Computed values

Formula, Space group, Functional, Remark, M_tot per f.u. [μB]
Os3Al2Ge3 (osmium aluminum germanide), No. 118, r2SCAN, -, 0.00
BaSrFe2O6, Fm-3m, r2SCAN+SOC, another spin order may be lower, 7.97
B4 H16 Np1, No. 137, r2SCAN+rVV10, -, 3.00
intermetallic Co12Ag3Pd, No. 187, TASK, another spin order may be lower, 22.27
Cs2 F10 Sb1 Tl5, No. 8, r2SCAN+rVV10, -, 0.00
CaNiSb2 (calcium nickel antimonide), No. 122, HSE06+D3, -, 0.00
intermetallic Pm2Au5, No. 72, r2SCAN, 4f moments left out, 0.00
Li2AlGe (lithium aluminum germanide), No. 225, r2SCAN, -, 0.00
ScPt2Si, Pnma, r2SCAN, -, 0.00
intermetallic Li2BaPd2, No. 123, PBEsol, -, 0.00
Cu2O3 (copper oxide), No. 167, r2SCAN, -, 0.00
Rb2AgNiF6, Fm-3m, MS1, -, 1.0